First-principles data

La3RhO6 (R-3); G0W0@r2SCAN, before the exciton; calculated fundamental gap from G0W0 without electron–hole interaction 3.14 eV
Zn2SnS4 (I-42m); G0W0@r2SCAN, before the exciton; calculated fundamental gap from G0W0 without electron–hole interaction 3.18 eV